PbInNaO4 in I-4 was studied in r2SCAN meta-GGA, where its volume of the conventional unit cell (14 atoms) equals 264.0 Å³.